{"formula": "Ca2AsPO7", "sg": "Cm", "xc": "r²SCAN", "largest longitudinal piezoelectric stress constant [C m⁻²]": 0.87, "effective d33 along the optimum direction [pC/N]": 5.6, "maximum shear piezoelectric coefficient d [pC/N]": 12.8, "magnitude of the hydrostatic piezoelectric coefficient dh [pC/N]": 4.4, "maximum longitudinal g coefficient [mV m/N]": 69.2, "maximum k_t² [%]": 5.6}
{"formula": "GaSnMoO6 (gallium tin molybdenum oxide)", "sg": "P4_2nm", "xc": "r2SCAN+U and HSE06", "largest longitudinal piezoelectric stress constant [C m⁻²]": 0.28, "effective d33 along the optimum direction [pC/N]": 1.0, "maximum shear piezoelectric coefficient d [pC/N]": 2.3, "magnitude of the hydrostatic piezoelectric coefficient dh [pC/N]": 0.5, "maximum longitudinal g coefficient [mV m/N]": 4.4, "maximum k_t² [%]": 0.1}
{"formula": "Sr4Zr4O11 (strontium zirconium oxide)", "sg": "Pm", "xc": "r²SCAN", "largest longitudinal piezoelectric stress constant [C m⁻²]": 1.68, "effective d33 along the optimum direction [pC/N]": 7.2, "maximum shear piezoelectric coefficient d [pC/N]": 10.0, "magnitude of the hydrostatic piezoelectric coefficient dh [pC/N]": 4.3, "maximum longitudinal g coefficient [mV m/N]": 18.2, "maximum k_t² [%]": 2.7}
{"formula": "Ba3Tm4O9", "sg": "R32", "xc": "r²SCAN", "largest longitudinal piezoelectric stress constant [C m⁻²]": 0.07, "effective d33 along the optimum direction [pC/N]": 0.4, "magnitude of the hydrostatic piezoelectric coefficient dh [pC/N]": 0.0, "maximum longitudinal g coefficient [mV m/N]": 2.2, "maximum k_t² [%]": 0.0}